Simulation summary

Q: What does PBEsol+DMFT at 600 K with a fixed double counting give for Zr4CoPd4Sn4 (P-43m) (double counting: fixed, bands: pbesol, kelvin: 600)?
A: The magnetic ions' share of the states at the poorer edge of the gap by DMFT, taken as 0 if there is no gap or a wide band sets it is 0.00 %.

Task: estimate the r2SCAN+U result for Ni2InO4 (Fd-3m, #227).
Answer: field gradient's asymmetry (O) 0.00, quadrupole coupling size (O) 1.05 MHz and highest NQR line (O) 0.316 MHz

Q: What does r2SCAN+rVV10 give for Sr2MgAsP (Cmc2_1, #36)?
A: The field gradient Vzz (Mg) is 0.77 ×10²¹ V/m², the field gradient's asymmetry (Mg) is 0.88, the quadrupole coupling size (Mg) is 3.68 MHz, the highest NQR line (Mg) is 0.993 MHz, the field gradient Vzz (As) is -4.80 ×10²¹ V/m² and the field gradient's asymmetry (As) is 0.29.

Task: estimate the DFT-r2SCAN result for the (100) surface of Nb3Al2C (P4132) (ending in Nb over Al).
Answer: tensile surface stress averaged over directions 1.9 N/m